{"compound": "Ru2Mn", "space_group": "P-3m1, no. 164", "method": "MACE-MPA-0 (machine-learned potential)", "remark": "not the ground state", "wavenumber of the lowest-lying optical phonon at the Brillouin zone centre (negative if imaginary) [cm-1]": -131.6}
{"compound": "K10Po4Se", "space_group": "I4/m, no. 87", "method": "r2SCAN+rVV10", "E above hull [meV atom⁻¹]": 11, "E_coh [eV atom⁻¹]": 2.55, "theoretical density [g/cm³]": 3.19, "E_form (SOC) [eV atom⁻¹]": -1.049}